{"formula": "monoclinic C19H16BrNO", "sg": "P21", "xc": "r2SCAN+rVV10", "mean Bader charge on carbon atoms [e]": 0.07, "mean Bader charge on hydrogen atoms [e]": 0.09, "mean Bader charge on oxygen atoms [e]": -1.22, "mean Bader charge on nitrogen atoms [e]": -1.35, "mean Bader charge on bromine atoms [e]": -0.09}
{"formula": "tetragonal Tl2HgSiSe4", "sg": "I-42m", "case": "negative charge carriers (e⁻)", "xc": "HSE06 + SOC", "(S²σ/τ)_max at T = 300 K [×10¹⁰ W/(m K² s)]": 4.5, "(S²σ/τ)_max at T = 600 K [×10¹⁰ W/(m K² s)]": 15, "(S²σ/τ)_max at T = 900 K [×10¹⁰ W/(m K² s)]": 26}
{"formula": "monoclinic ordered KBr0.2Cl0.8", "sg": "C2/m", "xc": "r2SCAN+rVV10", "elastic constant C44 [GPa]": 9.0, "elastic constant C55 [GPa]": 13.4, "elastic constant C66 [GPa]": 19.6, "elastic constant C15 [GPa]": -3.0, "elastic constant C25 [GPa]": -6.4, "elastic constant C35 [GPa]": 9.3}
{"formula": "Ba3LaRuIrO9", "sg": "P63mc", "xc": "DFT (r2SCAN)", "Ru-projected spin moment magnitude from a calculation with spin-orbit coupling [Bohr magnetons]": 1.16}
{"formula": "orthorhombic CsErZnTe3", "sg": "Cmcm", "xc": "r2SCAN+rVV10", "1D u_rms(Cs) at 298 K [angstrom]": 0.156, "1D u_rms(Er) at 298 K [angstrom]": 0.113, "1D u_rms(Zn) at 298 K [angstrom]": 0.131, "1D u_rms(Te) at 298 K [angstrom]": 0.114}
{"formula": "tetragonal NaAg4F5", "sg": "I4/mmm", "xc": "DFT (r2SCAN)", "r2SCAN high-frequency relative permittivity": 3.71}
{"formula": "amorphous Te72Si28", "xc": "r2SCAN+rVV10", "remark": "a learned potential made the glass", "isochoric specific heat capacity from harmonic phonons at 500 K [kJ/(kg K)]": 0.243, "isochoric specific heat capacity from harmonic phonons at 600 K [kJ/(kg K)]": 0.245}
{"formula": "trigonal Ba3MgRe2O9", "sg": "P-3m1", "xc": "hybrid DFT (HSE06)", "calculated VBM–CBM gap [eV]": 1.19}
{"formula": "amorphous S49Ge46Te5", "xc": "r2SCAN+rVV10", "remark": "a learned potential made the glass", "mean Born charge of Ge [e]": 2.22, "mean Born charge of S [e]": -1.92, "mean Born charge of Te [e]": -1.44}
{"formula": "Ag2AuSn2", "sg": "P3m1", "case": "at 3 GPa", "xc": "PET-OMat-S (machine-learned potential)", "remark": "doubtful: the cells may differ in a second way, such as a distortion that only some of them made, so their differences needn't come from the stated change", "minimum optical phonon frequency ω_min at the Γ point (imaginary modes negative) [cm-1]": 25.15}
{"formula": "L21 TiFe2Sn", "case": "+5.4% shear deformation between [001] and [110]", "xc": "PBEsol+SOC", "mean density of states in a window of roughly ±0.2 eV centred on E_F [states/eV per atom]": 0.269, "Fermi velocity averaged over the Fermi surface [10⁵ m/s]": 1.553}
{"formula": "MgGaAlTe3Se", "sg": "P1", "case": "holes", "xc": "HSE06 + SOC", "(S²σ/τ)_max at T = 300 K [×10¹⁰ W/(m K² s)]": 10, "(S²σ/τ)_max at T = 600 K [×10¹⁰ W/(m K² s)]": 28, "(S²σ/τ)_max at T = 900 K [×10¹⁰ W/(m K² s)]": 40}
{"formula": "rhombohedral ordered Cd0.8Zn0.2S", "sg": "R3m", "case": "sulfur antisite on the zinc site, under the most favorable growth conditions for the defect", "xc": "r2SCAN with HSE06 band edges", "defect formation enthalpy with the Fermi energy at midgap [eV]": 1.32}
{"formula": "orthorhombic ordered Mg0.25Cd0.75Te", "sg": "Amm2", "case": "lithium substituting for magnesium, under the most favorable growth conditions for the defect", "xc": "r2SCAN+rVV10 with HSE06 band edges", "defect formation enthalpy with the Fermi energy at midgap [eV]": 0.20}
{"formula": "TlZnPdF6", "sg": "Imma", "xc": "DFT (r2SCAN)", "mean atomic volume [Å3/atom]": 16.0}
{"formula": "orthorhombic Y6Cu2In", "sg": "Immm", "xc": "DFT (r2SCAN)", "formation energy per atom [eV/atom]": -0.27}
{"formula": "monoclinic Ca2Ir3O8", "sg": "C2/m", "xc": "DFT (r2SCAN)", "energy above hull (E_hull) [meV atom⁻¹]": 55, "atomisation energy per atom [eV/atom]": 5.34, "density [g/cc]": 7.71, "spin-orbit-corrected formation energy per atom [eV/atom]": -1.653, "cohesive energy including spin-orbit coupling [eV/atom]": 5.20}
{"formula": "GeSi3", "sg": "P3m1", "case": "-2.4% biaxial strain in the (0001) plane", "xc": "DFT (r2SCAN)", "out-of-plane strain normal to (0001) [%]": 0.763}
{"formula": "AgInSnS4", "sg": "Imma", "xc": "r2SCAN + SOC", "remark": "The undoped crystal's own electrons and holes change the coefficient by 10 μV/K or more up to 10¹⁹ per cm³ at 900 K, and the second set's often at heavier doping and lower temperature too. Those values hang on the gap, and on giving electrons and holes the same relaxation time. r2SCAN usually makes a gap too narrow. HSE06 gives these bands a gap of 1.45 eV", "undoped Seebeck coefficient at 600 K [μV/K]": -520, "undoped Seebeck coefficient at 900 K [μV/K]": -358}
{"formula": "tetragonal Sr3Fe2O7 (001)", "sg": "I4/mmm", "case": "O termination above Sr", "xc": "DFT (r2SCAN)", "outward relaxation of surface O atoms relative to the slab center [angstrom]": -0.03}
{"formula": "tetragonal Nb2Rh2GaSb", "sg": "I-42d", "xc": "HSE06 + SOC", "undoped Seebeck coefficient α at 600 K (scattering rate ∝ DOS) [μV/K]": -470, "undoped Seebeck coefficient α at 900 K (scattering rate ∝ DOS) [μV/K]": -361}
{"formula": "Zn2SiAs3", "sg": "Imm2", "xc": "DFT (r2SCAN)", "remark": "metallic, and in good metals electrons carry most of the heat", "Pugh ratio (K/G)": 1.97, "longitudinal sound velocity v_L [km/s]": 4.92, "shear sound velocity [km/s]": 2.71, "average sound velocity [km/s]": 3.02, "Θ_D [K]": 323, "minimum lattice thermal conductivity [W m⁻¹ K⁻¹]": 0.74}
{"formula": "antifluorite dipotassium hexachloroplatinate (110)", "case": "2 Cl termination above K2PtCl2", "xc": "r2SCAN+rVV10", "surface energy γ [J m⁻²]": 0.23}
{"formula": "layered hexagonal MgMoN2", "xc": "DFT (r2SCAN)", "density [g/cc]": 6.38, "decomposition energy ΔE_d (compound minus competing phases) [meV atom⁻¹]": -217, "atomisation energy per atom [eV/atom]": 5.30}
{"formula": "HfVI6", "sg": "P-31m", "xc": "HSE06+D3(BJ)", "remark": "not the ground state", "maximum local spin moment [Bohr magnetons]": 2.599}
{"formula": "RaZrO3", "sg": "Pm-3m", "xc": "DFT-PBEsol", "low-frequency dielectric constant": 53.4}
{"formula": "monoclinic PbBeSiO4", "sg": "Cm", "xc": "r2SCAN shifted to the HSE06 gap + SOC", "index of refraction at 4° to the a-axis for a wavelength of 589 nm": 1.92, "589 nm index of refraction with vibration direction nearly normal to (001)": 1.95, "refractive index n_b at 589 nm": 1.96}
{"formula": "hexagonal Ti4AlC2S", "sg": "P-6m2", "xc": "hybrid DFT (HSE06)", "minimum optical phonon frequency ω_min at the Γ point (imaginary modes negative) [cm-1]": 129.8}
{"formula": "rhombohedral Ti3PtN", "sg": "R-3c", "xc": "r2SCAN+rVV10, from the optical spectrum", "plasma frequency of the conduction electrons [eV]": 2.22}
{"formula": "monoclinic Ba4CaZnSi8B4O28", "sg": "Cm", "xc": "PBE0", "calculated VBM–CBM gap [eV]": 7.21}
{"formula": "monoclinic Na4PbSi2Se6", "sg": "C2", "xc": "r2SCAN+rVV10", "electric field gradient V_zz at Pb [×10²¹ V/m²]": -1.33, "lead electric field gradient (EFG) asymmetry parameter": 0.75, "electric field gradient V_zz at Si [×10²¹ V/m²]": -3.20, "silicon electric field gradient (EFG) asymmetry parameter": 0.10}
{"formula": "amorphous B68C32 (ρ = 1.972 g/cm³)", "xc": "r2SCAN+rVV10", "remark": "a learned potential made the glass", "Young's modulus of elasticity [GPa]": 223.872, "mean coordination number": 4.350, "average bond length [angstrom]": 1.688, "formation energy relative to the pure elements [eV/atom]": 0.362, "hydrostatic pressure [GPa]": -5.287}